First-principles data

Sc4AgIn3 in P4/mmm, tetragonal | r2SCAN meta-GGA | optical absorption per unit volume of a small spherical particle in water between 400 and 700 nm: 17 μm²/μm³ | optical absorption per unit volume of a small spherical particle in water between 700 and 1350 nm: 6.1 μm²/μm³
Cu2HgPbS4 in I-42m, tetragonal, +2% biaxial strain in the (001) plane | GGA-PBEsol | lowest q = 0 optical phonon frequency ν_opt (minus sign if imaginary): 47.15 1/cm